compound  symmetry  functional  result
TaVSi4  C222  PET-OMat-S (machine-learned potential)  cell volume (36 atoms) 497.4 Å³; volume per atom 13.82 Å³
ScCuTe2  P-421m  PBEsol  volume of the conventional unit cell (Z = 2) 190.8 Å³
CsGaTe2  I-42d  HSE06  unit cell volume (16 atoms) 647.8 Å³
Bi2ZnTiO6  I4mm  r2SCAN+rVV10  unit-cell volume 262.2 Å³; number of formula units Z 2
Sr3Mg2Cu2As4  P-3m1  r²SCAN  unit-cell volume (Z = 1) 257.8 Å³
CsCl-type RhAl  -  PBEsol  cell volume V 26.26 Å³; number of atoms in the cell 2; volume per atom 13.13 Å³
2H-SnS2  P-3m1  PBE+D3(BJ)  unit cell volume 67.52 Å³; number of formula units Z 1
MgZn4S3O2  Imm2  r²SCAN  volume of the conventional unit cell 326.0 Å³; number of formula units Z 2
AlH3  R-3c  vdW-DF3-opt2  cell volume (hexagonal axes) 198.7 Å³; number of atoms in the cell 24
ZnTiN2  I-42d  PET-OMat-S (machine-learned potential)  cell volume V 196.7 Å³; number of atoms in the cell 16
LaAl4AgS8  R3m  LC-ωPBE  unit cell volume (hexagonal axes, 42 atoms) 842.9 Å³; volume per atom 20.07 Å³
Pt3CuAl2  P3m1  HSE06  unit cell volume (Z = 1) 87.31 Å³